First-principles data

monoclinic Ba4PbSeBr2 (#10); r2SCAN+rVV10; energy above hull 58 meV/atom; cohesive energy 3.99 eV/atom; states at Fermi level 0.22 per eV per atom; unenhanced Sommerfeld coefficient 4.24 mJ/(mol K²); density 5.20 g/cm³; formation energy with spin-orbit coupling -1.791 eV/atom
monoclinic Cs5IrO6 (#12); r²SCAN; energy above hull 17 meV/atom; cohesive energy 3.57 eV/atom; states at Fermi level 0.45 per eV per atom; unenhanced Sommerfeld coefficient 12.7 mJ/(mol K²); density 6.00 g/cm³; formation energy with spin-orbit coupling -1.285 eV/atom
CaPd2Au3 (P6/mmm); r²SCAN; energy above hull 5 meV/atom; cohesive energy 3.92 eV/atom; states at Fermi level 0.26 per eV per atom; unenhanced Sommerfeld coefficient 3.60 mJ/(mol K²); density 11.95 g/cm³; formation energy with spin-orbit coupling -0.509 eV/atom
orthorhombic MnRu3Al2 (#65); r²SCAN; energy above hull 20 meV/atom; cohesive energy 5.43 eV/atom; states at Fermi level 0.51 per eV per atom; unenhanced Sommerfeld coefficient 7.14 mJ/(mol K²); density 8.60 g/cm³
YScFe10 (Pmmm); r²SCAN; energy above hull 59 meV/atom; cohesive energy 4.56 eV/atom; states at Fermi level 0.74 per eV per atom; unenhanced Sommerfeld coefficient 21.0 mJ/(mol K²); density 6.62 g/cm³
rhombohedral NiTeSe2 (#166); r²SCAN; energy above hull 87 meV/atom; cohesive energy 3.15 eV/atom; states at Fermi level 0.52 per eV per atom; unenhanced Sommerfeld coefficient 4.92 mJ/(mol K²); density 6.31 g/cm³; formation energy with spin-orbit coupling -0.160 eV/atom
monoclinic Co2FeSe4 (#8); r²SCAN; energy above hull 93 meV/atom; cohesive energy 3.74 eV/atom; states at Fermi level 0.35 per eV per atom; unenhanced Sommerfeld coefficient 5.88 mJ/(mol K²); density 6.67 g/cm³
hexagonal ScTc2Be9 (#194); r²SCAN; energy above hull 0.0 meV/atom; cohesive energy 4.56 eV/atom; states at Fermi level 0.22 per eV per atom; unenhanced Sommerfeld coefficient 6.1 mJ/(mol K²); density 4.53 g/cm³
monoclinic RhAu2Zn8 (#12); r²SCAN; energy above hull 65 meV/atom; cohesive energy 2.38 eV/atom; states at Fermi level 0.30 per eV per atom; unenhanced Sommerfeld coefficient 7.8 mJ/(mol K²); density 10.02 g/cm³; formation energy with spin-orbit coupling -0.200 eV/atom
orthorhombic Pt3B (#17); r²SCAN; energy above hull 0.0 meV/atom; cohesive energy 6.05 eV/atom; states at Fermi level 0.46 per eV per atom; unenhanced Sommerfeld coefficient 4.36 mJ/(mol K²); density 17.95 g/cm³; formation energy with spin-orbit coupling -0.204 eV/atom
tetragonal BaMgZnIn2 (#119); r²SCAN; energy above hull 68 meV/atom; cohesive energy 2.39 eV/atom; states at Fermi level 0.40 per eV per atom; unenhanced Sommerfeld coefficient 4.70 mJ/(mol K²); density 5.47 g/cm³
LaPdSn2 (P21/m); r²SCAN; energy above hull 0.0 meV/atom; cohesive energy 4.49 eV/atom; states at Fermi level 0.40 per eV per atom; unenhanced Sommerfeld coefficient 3.72 mJ/(mol K²); density 7.90 g/cm³; formation energy with spin-orbit coupling -0.849 eV/atom
monoclinic Pa3Be2Si4 (#12); r²SCAN; energy above hull 0.0 meV/atom; cohesive energy 5.57 eV/atom; states at Fermi level 0.80 per eV per atom; unenhanced Sommerfeld coefficient 16.92 mJ/(mol K²); density 8.65 g/cm³; formation energy with spin-orbit coupling -0.552 eV/atom
Sr2Ag3Zn (Fmmm); r²SCAN; energy above hull 14 meV/atom; cohesive energy 2.55 eV/atom; states at Fermi level 0.50 per eV per atom; unenhanced Sommerfeld coefficient 7.08 mJ/(mol K²); density 5.92 g/cm³
rhombohedral K3Ba3IrO8 (#166); r²SCAN; energy above hull 72 meV/atom; cohesive energy 4.42 eV/atom; states at Fermi level 0.64 per eV per atom; unenhanced Sommerfeld coefficient 22.6 mJ/(mol K²); density 4.69 g/cm³; formation energy with spin-orbit coupling -1.865 eV/atom
ReCl6 (R-3); r2SCAN+rVV10; energy above hull 0.0 meV/atom; cohesive energy 3.08 eV/atom; states at Fermi level 0.50 per eV per atom; unenhanced Sommerfeld coefficient 8.19 mJ/(mol K²); density 3.99 g/cm³; formation energy with spin-orbit coupling -0.804 eV/atom